First-principles data

Within r²SCAN + spin-orbit coupling, negative charge carriers (e⁻) in orthorhombic B4 Mg1 in Pnma (remark: The undoped crystal's own electrons and holes change the coefficient by 10 μV/K or more up to 10¹⁹ per cm³ at 600 K and up to 10¹⁹ at 900 K, and the second set's often at heavier doping and lower temperature too. Those values, of which some even have their sign reversed, hang on the gap, and on giving electrons and holes the same relaxation time. r2SCAN usually makes a gap too narrow. HSE06 gives these bands a gap of 0.67 eV) is found to have a highest power factor over relaxation time (300 K) of 19 ×10¹⁰ W/(m K² s), a highest power factor over relaxation time (600 K) of 44 ×10¹⁰ W/(m K² s) and a highest power factor over relaxation time (900 K) of 68 ×10¹⁰ W/(m K² s).

cubic Ag1 Mn4 Se8 in F$\bar{4}$3m was studied in DFT (r2SCAN), where its nearest neighbours (Mn–Se) equals 2.51 Å and its nearest neighbours (Ag–Se) equals 2.53 Å.

Y247 (Ba$_4$Y$_2$Cu$_7$O$_{15}$) was studied in DFT (r2SCAN), where its net magnetic moment equals 0.00 μB/atom.

Within DFT (r2SCAN), IrInGa in P-62m is found to have a plasma frequency of 4.65 eV, a rms Fermi velocity of 6.13 ×10⁵ m/s, a resistivity times mean free path of 15.0 ×10⁻¹⁶ Ω m², a lowest plasma frequency of 4.49 eV, a highest plasma frequency of 4.73 eV and a resistivity times mean free path along best axis of 14.8 ×10⁻¹⁶ Ω m².

Within r²SCAN+rVV10, monoclinic In1 S1 Se1 in P2$_1$/c is found to have a shear modulus of 18.3 GPa, a Young's modulus of 46.9 GPa, a Poisson ratio of 0.28, a density of 4.84 g/cm³, a hydrostatic bulk modulus of 34.6 GPa and a universal anisotropy index of 0.42.

The (100) surface of Zr2CO in C2/c was studied in DFT (r2SCAN), where its work function equals 3.43 eV.

Experiment gives Te1 Yb1 (Fm-3m) a bulk modulus of 46 GPa (298 K). cubic Te1 Yb1 in Fm$\bar{3}$m was studied in r²SCAN+rVV10, where its shear modulus equals 32.9 GPa, its Young's modulus equals 79.3 GPa, its Poisson ratio equals 0.21, its density equals 8.27 g/cm³, its hydrostatic bulk modulus equals 44.9 GPa and its universal anisotropy index equals 1.1.

When I3 Lu1 (BiI3 type, R-3) is measured, the density is 5.6 g/cm³ (single crystal). Within DFT (r2SCAN), rhombohedral I3 Lu1 in R$\bar{3}$c is found to have a density of 5.71 g/cm³, an energy above competing phases of 81 meV/atom and a cohesive energy of 3.50 eV/atom.